DFT results

r2SCAN meta-GGA predicts that Ca3Cu4Zn4 [I-43m] has a volume of the conventional unit cell of 416.5 Å³ and a number of atoms in the cell of 22.

r2SCAN meta-GGA gives Ga₇AlN₄P₄ [P3m1, No. 156] a unit cell volume of 246.9 Å³ and a number of atoms in the cell of 16.